Computed values

CuSe$_{2}$Zn in Pmn2$_{1}$ was studied in DFT-r2SCAN, where its formation energy equals -0.48 eV/atom.
Ga$_{2}$TeY$_{5}$ in I4/mcm was studied in DFT-r2SCAN, where its Curie temperature equals 329 K, its mean field temperature equals 435 K, its Curie Weiss temperature equals 430 K and its magnon bandwidth equals 578 meV.
Within DFT-r2SCAN, Pt2ZrO6 in P-31m is found to have a field gradient Vzz (Zr) of -1.08 ×10²¹ V/m², a field gradient's asymmetry (Zr) of 0.00, a quadrupole coupling size (Zr) of 4.58 MHz, a highest NQR line (Zr) of 1.38 MHz, a field gradient Vzz (O) of -13.7 ×10²¹ V/m² and a field gradient's asymmetry (O) of 0.30.
Within r²SCAN+rVV10, the (113) face of Pa$_{2}$Te$_{3}$Th in Cmcm is found to have a work function of 3.07 eV.
the MoIr$_{3}$/AlAs (110) interface was studied in DFT-r2SCAN, where its interface energy equals 1.39 J/m².
Within DFT-r2SCAN, Cd$_{8}$NbP$_{32}$Si$_{16}$Zn$_{7}$ in I$\bar{4}$ is found to have a volume of 20.2 Å³/atom.
As$_{2}$MgSe$_{2}$Te$_{2}$ in R$\bar{3}$m was studied in AMSET without the carriers' screening of phonons (r²SCAN's bands fitted to HSE06's, with spin-orbit coupling), where its mobility of electrons at 300 K by AMSET equals 260 cm²/(V s), its peak power factor with electrons at 300 K by AMSET equals 3.4 μW/(cm K²), its Seebeck coefficient with 10¹⁹ electrons per cm³ at 300 K by AMSET equals -107 μV/K, its peak figure of merit with electrons at 300 K for an assumed lattice equals 0.10, its mobility of electrons at 300 K by AMSET along the second-best axis equals 389 cm²/(V s) and its rate at which polar phonons scatter electrons in the pure crystal at 300 K equals 29.3 per ps.
CaO$_{5}$V$_{3}$ in P2$_{1}$/m was studied in r²SCAN+U, where its elastic constant (C11) equals 327 GPa, its elastic constant (C12) equals 99.2 GPa, its elastic constant (C13) equals 131 GPa, its elastic constant (C22) equals 295 GPa, its elastic constant (C23) equals 119 GPa and its elastic constant (C33) equals 245 GPa.
Within DFT-r2SCAN, Si$_{2}$Y$_{3}$Zn$_{4}$ in C2/m (remark: metallic, and in good metals electrons carry most of the heat) is found to have a bulk over shear modulus of 1.53, a longitudinal sound speed of 5.34 km/s, a transverse sound speed of 3.16 km/s, a mean sound speed of 3.50 km/s, a Debye temperature of 386 K and a minimum lattice thermal conductivity of 0.89 W/(m K).
Within DFT-r2SCAN, Li$_{3}$PuS$_{6}$Ti$_{2}$ in C2/m is found to have a states at Fermi level with spin-orbit coupling of 0.12 per eV per atom.
O$_{5}$PW in P2$_{1}$2$_{1}$2$_{1}$ was studied in r²SCAN+U, where its bulk modulus equals 64 GPa.
Within DFT-HSE06, Be on Al's site next to Ge on Al's site in wurtzite AlN in P63mc (remark: shallow levels aren't counted) is found to have a highest stable charge of 1 e and a lowest stable charge of -2 e.
Within HISS, AuLa$_{2}$LiO$_{2}$Te$_{2}$ in P$\bar{4}$m2 is found to have a lowest optical phonon at the zone centre (negative if imaginary) of 36.07 cm⁻¹.
SrInAsO in P63mc was studied in DFT-r2SCAN, where its elastic constant (C11) equals 114 GPa, its elastic constant (C12) equals 44.8 GPa, its elastic constant (C13) equals 33.9 GPa, its elastic constant (C33) equals 77.2 GPa and its elastic constant (C44) equals 29.0 GPa.
Within DFT-r2SCAN, Mn$_{3}$ScSi$_{2}$ in P6/mmm is found to have a mean Bader charge (Sc) of 1.61 e, a mean Bader charge (Mn) of 0.02 e and a mean Bader charge (Si) of -0.83 e.
Within r²SCAN+U+rVV10, RbTlCuCl4 in P21/m is found to have a mean Bader charge (Rb) of 0.86 e, a mean Bader charge (Tl) of 0.79 e, a mean Bader charge (Cu) of 0.94 e and a mean Bader charge (Cl) of -0.65 e.